First-principles data

At the linear response in PBEsol level, monoclinic tungsten diphosphide shows an electron-phonon coupling strength of 0.33. According to linear response in r2SCAN, Ti₂InH₂ (I4/mmm) has an electron-phonon coupling strength of 0.34. At the linear response in PBEsol level, SrZnAl3 (I4mm) shows an electron-phonon coupling strength of 0.26. At the linear response in PBEsol level, ScRh₃ (Pm-3m) shows an electron-phonon coupling strength of 0.42. According to linear response in PBEsol, Sr₂Hg (I4/mmm) has an electron-phonon coupling strength of 0.24. According to linear response in r2SCAN, ScGeH (Cmcm) has an electron-phonon coupling strength of 0.40. According to linear response in PBEsol, CaZrHg₆ (Fm-3m) has an electron-phonon coupling strength of 0.67. At the linear response in PBEsol level, LaAgBi₂ (P4/nmm) shows an electron-phonon coupling strength of 0.37. According to linear response in PBEsol, BaTl₃ (Cmcm) has an electron-phonon coupling strength of 0.72. According to linear response in PBEsol, LuGaI (P-3m1) has an electron-phonon coupling strength of 0.20. According to linear response in PBEsol, Ni3In2Se2 (R-3m) has an electron-phonon coupling strength of 0.31. According to linear response in PBEsol, BaInGe (P3m1) has an electron-phonon coupling strength of 0.71. At the linear response in PBEsol level, SrRh2SbAs (I4mm) shows an electron-phonon coupling strength of 0.63. At the linear response in PBEsol level, HfTiZn (I4mm) shows an electron-phonon coupling strength of 0.60. At the linear response in PBEsol level, YScB4 (P6/mmm) shows an electron-phonon coupling strength of 0.35. According to linear response in PBEsol, Ta₃AlC₂ (P6₃/mmc) has an electron-phonon coupling strength of 0.08.